MnRhIr2 [I-4m2] by r2SCAN meta-GGA → volume 13.9 A^3/atom
ZrHfPd2Si4 [Pm] by WC → volume 16.1 A^3/atom
Cu2RuO5 [P-1] by r2SCAN meta-GGA → volume 10.2 A^3/atom
NaK5P2 [P3m1] by r2SCAN-L → volume 33.1 A^3/atom